Simulation summary

compound & theory & remark & result \\
\hline
amorphous Al51Hf49 oxide & r2SCAN+rVV10 & a learned potential made the glass & harmonic heat capacity (100 K) 0.134 J/(g K); harmonic heat capacity (150 K) 0.212 J/(g K); harmonic heat capacity (200 K) 0.279 J/(g K); harmonic heat capacity (250 K) 0.332 J/(g K); harmonic heat capacity (300 K) 0.372 J/(g K); harmonic heat capacity (400 K) 0.426 J/(g K) \\
a-La–Nb–O (17.4 at.% La, 16.1 at.% Nb and 66.4 at.% O) & r2SCAN+rVV10 & a learned potential made the glass & harmonic heat capacity (500 K) 0.452 J/(g K); harmonic heat capacity (600 K) 0.466 J/(g K) \\